| formula | symmetry | method | valence-band spin splitting Δ<sub>v</sub> [meV] | spin-splitting coefficient α<sub>VB</sub> [eV Å] | spin-orbit-induced spin splitting in the conduction band [meV] | conduction band spin splitting parameter α<sub>c</sub> [eV Å] |
|---|---|---|---|---|---|---|
| PaSbSe<sub>4</sub> | No. 12 | r2SCAN + SOC | 0.00 | 0.00 | 0.00 | 0.00 |
| Ba<sub>2</sub>CaO<sub>6</sub>Si<sub>2</sub> | No. 166 | r2SCAN + SOC | 0.00 | 0.00 | 0.00 | 0.00 |
| TlY(CO3)2 | C2/c | r2SCAN + SOC | 0.00 | 0.00 | 0.00 | 0.00 |
| ClO<sub>2</sub>Rb<sub>5</sub> | No. 140 | r2SCAN + SOC | 0.00 | 0.00 | 0.00 | 0.00 |